First-principles data

| Crystal | Space group | System | Theory | Result |
|---|---|---|---|---|
| CrGeOS | R3m | - | r2SCAN+rVV10 | plasma frequency 4.20 eV; square root of the mean-square Fermi velocity 5.73 ×10⁵ m/s; λ × ρ0 22.5 ×10⁻¹⁶ Ω m²; smallest intraband plasma frequency 0.58 eV; max. plasma freq. 5.12 eV; figure of merit ρλ along the optimal transport axis 15.5 ×10⁻¹⁶ Ω m² |
| BaAuO₂ | C2/m | - | DFT (r2SCAN) | root-mean-square displacement of barium atoms along a at 298 K 0.093 Å; root-mean-square displacement of barium atoms along b at 298 K 0.134 Å; r.m.s. amplitude of thermal vibration of Ba along the c-axis at T = 298 K 0.101 Å; root-mean-square displacement of gold atoms along a at 298 K 0.080 Å; root-mean-square displacement of gold atoms along b at 298 K 0.091 Å; r.m.s. amplitude of thermal vibration of Au along the c-axis at T = 298 K 0.114 Å |
| HfFeSn | Cmcm | - | DFT (r2SCAN) | DOS(EF) (with SOC) 0.55 per eV per atom |
| ZnInGaO₄ | Cmcm | Ga-site Si, at the chemical potential limit most favorable to the defect | r2SCAN with HSE06 band edges | defect formation energy E^f for a mid-gap Fermi level -1.36 eV |
| TaRu₃Si₂ | P4/mmm | - | HISS | calculated bandgap 0.00 eV |
| Cu₁₂Zn₃Ge | P4/mmm | - | DFT (r2SCAN) | elastic shear modulus 51.0 GPa; modulus of elasticity in tension 137 GPa; Poisson's ratio (μ) 0.35; crystal density 8.91 g/cm³; bulk modulus (K) 148 GPa; elastic anisotropy index Aᵁ 1.9 |
| Li2CoPt6Ga3 | I4/mmm | double counting: fixed, bands: r2scan, kelvin: 600 | r2SCAN+DMFT at 600 K with a fixed double counting, paramagnetic | band gap of the paramagnetic state from DMFT 0.0 eV; largest dynamically screened local magnetic moment along a single axis in the paramagnetic phase (DMFT) 1.39 μ_B; largest instantaneous local magnetic moment along one axis from DMFT 1.76 μ_B |
| K₂Ni₃PdF₁₂ | R3̄m | - | r2SCAN+U | effective valence band density of states (300 K) 1.3e+20 cm⁻³; energy offset ΔE to the next same-spin valence band 0.30 eV; energy spacing ΔE between the α- and β-spin valence-band tops 0.23 eV |
| Ir₂HfGa | P4/mmm | - | DFT (r2SCAN) | L* (CIELAB colour) 72; CIELAB red-green coordinate a* 3; b* -3; chroma C* 4 |
| Ba2GdPaO6 | Fm-3m | - | r2SCAN shifted to the HSE06 gap | direct absorption onset at α = 10 μm⁻¹ 6.65 eV; α at 589 nm (direct transitions only) 0.00 per μm; ideal solar cell efficiency η (thickness L = 0.5 μm, direct absorption) 0.0 % |
| Sb substituting for Ge at the interface between GaAs and the Ge(001) substrate | - | 1.55 × 10¹⁴ atoms per square centimeter | DFT (r2SCAN) | total energy with the impurity replacing Ge in the interior of Ge minus that with it at the main interface site 0.09 eV; ΔE (substituting for Ge in Ge atomic layer 7, with respect to the main interfacial site) 0.09 eV; dopant energy on the Ge lattice site in the third Ge atomic layer from the interface, relative to the primary interface site 0.04 eV; energy change on moving the impurity from the main interface site to a substitutional site in the second atomic layer of Ge 0.00 eV; substitutional impurity energy in the first atomic plane of germanium, referenced to the principal interfacial site 0.21 eV |
| Al₂S₂Se | I4₁md | - | DFT-PBEsol | volume 24.0 Å^3/atom |